Calculated properties

| formula | space group | theory | result |
|---|---|---|---|
| α-SnSe | - | DFT-LDA | cell volume V (Z = 4) 207.5 Å³ |
| CaNiO2 | P4/mmm | r2SCAN meta-GGA | cell volume V 45.46 Å³; number of formula units Z 1 |
| intermetallic ScMgAl | Imma | r2SCAN meta-GGA | cell volume V (Z = 4) 243.8 Å³; volume per atom 20.31 Å³ |
| CaFe<sub>4</sub>B<sub>4</sub> (calcium iron boride) | P4<sub>2</sub>/n | r2SCAN+rVV10 | cell volume V 188.6 Å³; number of formula units Z 2 |
| Ta<sub>2</sub>MoN<sub>3</sub> (tantalum molybdenum nitride) | R32 | vdW-DF3-opt1 | cell volume V (hexagonal axes, Z = 3) 189.1 Å³ |
| Hg2Zn2Se3Te | R3m | r2SCAN+rVV10 | cell volume V (hexagonal axes, 24 atoms) 650.3 Å³ |
| Rb<sub>2</sub>SnBr<sub>5</sub>Cl | Cm | vdW-DF3-opt2 | cell volume V (Z = 2) 582.8 Å³ |
| intermetallic NbIr<sub>5</sub> | P2/m | MACE-MPA-0 (machine-learned potential) | cell volume V 89.98 Å³; number of atoms in the cell 6 |
| Fr<sub>2</sub>CaCl<sub>4</sub> (francium calcium chloride) | I4/mmm | MS0 | cell volume V (Z = 2) 521.0 Å³ |
| B<sub>7</sub>P<sub>2</sub>Bi<sub>3</sub>Sb<sub>2</sub> | R3m | PET-MAD-S 1.6 (machine-learned potential) | cell volume V (hexagonal axes) 721.6 Å³; number of formula units Z 3 |
| MgVSbO6 | Cm | HSE06 hybrid DFT | cell volume V (Z = 2) 210.6 Å³ |
| intermetallic IrCoPb<sub>2</sub> | P4/mmm | GGA-PBEsol | cell volume V 72.55 Å³; number of formula units Z 1 |